* PbZnS2 in I-42d, No. 122: DFT-r2SCAN volume of the conventional unit cell (Z = 4) 378.5 Å³
* Cu2CdSnSeSTe2 in Cm, No. 8: DFT-r2SCAN unit cell volume 422.2 Å³, number of formula units Z 2
* InSbSe in Pm, No. 6: r2SCAN+D3(BJ) cell volume V 201.0 Å³, number of atoms in the cell 6, volume per atom 33.50 Å³
* SrCa3Se4 in Pm-3m, No. 221: DFT-PBEsol cell volume V 211.8 Å³, number of formula units Z 1
* Hg6SeTe5 in P-4m2, No. 115: Stillinger-Weber (force field) unit cell volume 392.7 Å³, number of formula units Z 1, volume per atom 32.73 Å³
* In4AlPAs4 in R3m, No. 160: PBEsol0 unit-cell volume (hexagonal axes) 778.6 Å³, number of atoms in the cell 30, volume per atom 25.95 Å³
* Ca3Cd in Pm-3m, No. 221: PET-OMat-S (machine-learned potential) cell volume 137.2 Å³, number of formula units Z 1, volume per atom 34.30 Å³
* Rh2AgGe in Fm-3m: DFT-PBEsol unit-cell volume (16 atoms) 228.3 Å³
* SnVSe4 in Pc: MACE-MPA-0 (machine-learned potential) volume of the unit cell 283.2 Å³, number of formula units Z 2
* BaLaFe4O7 in I-4, No. 82: DFT-PBEsol volume of the unit cell 366.1 Å³, number of atoms in the cell 26
* Sc2Rh5B2As in P4/mbm: DFT-r2SCAN unit cell volume 265.0 Å³, number of formula units Z 2
* MgTe in P42/mnm: DFT-r2SCAN volume of the unit cell (Z = 4) 281.9 Å³, volume per atom 35.23 Å³
* Sr3CaAu6Ag2 in F222, No. 22: DFT-r2SCAN unit cell volume 1196 Å³, number of formula units Z 4, volume per atom 24.92 Å³
* NaLiSO4 in I-4: DFT-r2SCAN unit-cell volume 188.3 Å³, number of formula units Z 2
* sodium hexafluorophosphate in Fm-3m, No. 225: PET-OMAD-S (machine-learned potential) unit-cell volume (Z = 4) 487.2 Å³, volume per atom 15.22 Å³
* Ca2AgInSe4 in I-42m, No. 121: PET-OMAD-S (machine-learned potential) cell volume V (16 atoms) 491.8 Å³, volume per atom 30.74 Å³
* SrPt3P in P4mm, No. 99: DFT (LDA) conventional cell volume 88.22 Å³, number of formula units Z 1, volume per atom 17.64 Å³
* Gd2Fe21B6 in Fm-3m, No. 225: PBE+U unit-cell volume (116 atoms) 1285 Å³
* AuCdSn in P-3m1, No. 164: DFT-r2SCAN cell volume (6 atoms) 152.5 Å³
* Ba2HoRuO6 in Fm-3m, No. 225: DFT-r2SCAN unit cell volume (Z = 4) 578.4 Å³, volume per atom 14.46 Å³
* ZrNbO4F in P222_1, No. 17: DFT-HSE06 unit-cell volume (Z = 2) 185.5 Å³
* Cs3AsF6 in Fm-3m, No. 225: SCAN+rVV10 conventional cell volume (40 atoms) 884.3 Å³, volume per atom 22.11 Å³
* Y5Fe2O12 in C2/m, No. 12: r2SCAN+U conventional cell volume (38 atoms) 481.1 Å³, volume per atom 12.66 Å³
* In3BP4 in P-43m, No. 215: DFT-PBEsol unit cell volume 169.4 Å³, number of formula units Z 1
* Sc2SnSe5 in C2/m, No. 12: r2SCAN+rVV10 volume of the unit cell (32 atoms) 808.0 Å³
* MgSn2Zn2O5 in R3m, No. 160: DFT-HSE06 volume of the unit cell (hexagonal axes, Z = 3) 437.9 Å³, volume per atom 14.60 Å³
* CsLiTeBr2Cl4 in C2, No. 5: SevenNet-l3i5+D3(BJ) (machine-learned potential) volume of the conventional unit cell 609.2 Å³, number of formula units Z 2
* Sr3CaBr8 in I4/mmm, No. 139: WC unit cell volume 750.6 Å³, number of formula units Z 2
* double perovskite calcium magnesium tungstate: r2SCAN+rVV10 unit cell volume 229.0 Å³, number of formula units Z 2
* LiCaPuF8 in C2: r2SCAN+U unit-cell volume (22 atoms) 286.2 Å³
* Na2Hg(HF2)F4 in Pnnm, No. 58: DFT-r2SCAN cell volume 265.4 Å³, number of atoms in the cell 20
* magnesium sulfate in Pmn2_1, No. 31: DFT-PBEsol unit cell volume 128.4 Å³, number of formula units Z 2